Simulation summary

Within QSGW, Ba2O6SnTi (Fm-3m) (-4.5% uniaxial strain along [110]) is found to have a calculated energy band gap of 5.75 eV. Within HSE12s, the Nb2Te3(010) surface (P21/m) (3.6 Å film) is found to have a calculated energy band gap of 0.41 eV. Within HSE06, ordered Hg0.25Zn0.75Se (P-43m) is found to have a calculated energy band gap of 1.57 eV. stannite Cu2CdSiTe4 (I-42m) (-1.2% biaxial strain in the (110) plane) was studied in revPBE0 (remark: doubtful: the k-points may have missed a band edge, or a crossing of bands), where its calculated energy band gap equals 1.95 eV. Zn8S3Se4Te (P4/mmm) was studied in LDA, where its calculated energy band gap equals 0.00 eV. C7H6Cl4N2O2 (Cc) was studied in PBEsol+D3, where its calculated energy band gap equals 2.77 eV. C2HgN2 (I-42d) (at 2 GPa) was studied in optB86b-vdW, where its calculated energy band gap equals 4.53 eV. Within HSE06+D3(BJ), a 2D form of HfS9SeSn4 (Cm) (2 layers) is found to have a calculated energy band gap of 1.43 eV. GeNiPd (P4/nmm) (+1% uniaxial strain along [110]) was studied in TASK, where its calculated energy band gap equals 0.00 eV. Within r2SCAN+U, Cr2CuO14P4 (P21/c) is found to have a calculated energy band gap of 1.84 eV. Within HSE06, CsN2Pa (R-3m) is found to have a calculated energy band gap of 2.39 eV. Within HSE06, Bi10Mo3O24 (C2) is found to have a calculated energy band gap of 3.82 eV. Li3PaSe4 (P2/c) was studied in HSE06, where its calculated energy band gap equals 2.26 eV. Ba3P2Se8 (R-3m) was studied in HLE16, where its calculated energy band gap equals 0.94 eV. CdGe2O10Si2Zn (C2) was studied in DD-RSH-CAM, where its calculated energy band gap equals 5.85 eV. Within r2SCAN, Ir2NiSc3 (P-3m1) is found to have a calculated energy band gap of 0.00 eV.